MgZn₃Se₂Te₂ (Cmm2, No. 35)
functional: HSE06 hybrid DFT
conventional cell volume: 430.2 Å³
number of formula units Z: 2
volume per atom: 26.89 Å³

wurtzite InSb
functional: CHGNet 0.3.0 (machine-learned potential)
conventional cell volume (Z = 2): 146.4 Å³
volume per atom: 36.61 Å³

CaO (Cmcm, No. 63)
functional: r2SCAN meta-GGA
conventional cell volume: 238.6 Å³
number of formula units Z: 8
volume per atom: 14.91 Å³

Sn₃TeSe₃S₂ (R3, No. 146)
functional: r2SCAN meta-GGA
conventional cell volume (hexagonal axes): 758.7 Å³
number of atoms in the cell: 27
volume per atom: 28.10 Å³